DFT results

Q: What does PBE give for Co3Au5 (P4mm) (remark: another spin order may be lower)?
A: The net moment per formula unit is 5.26 μB.

Q: What does AM05 give for MgMnSb2 (P4/nmm)?
A: The net moment per formula unit is 0.00 μB.

Task: estimate the r2SCAN result for Zn3InGaN4 (Pm).
Answer: net moment per formula unit 0.00 μB

Q: What does r2SCAN give for Sc3Ru3SiP2 (P-62m)?
A: The net moment per formula unit is 0.00 μB.

Q: What does HSE06 give for K2Na2CaP14 (R-3)?
A: The net moment per formula unit is 0.00 μB.

Task: estimate the r2SCAN+rVV10 result for Tl3OBr (Pmma).
Answer: net moment per formula unit 0.00 μB

Q: What does r2SCAN give for RbAg3S2 (P-3m1)?
A: The net moment per formula unit is 0.00 μB.

Q: What does r2SCAN+rVV10 give for CoAl3O6 (R3)?
A: The net moment per formula unit is 0.00 μB.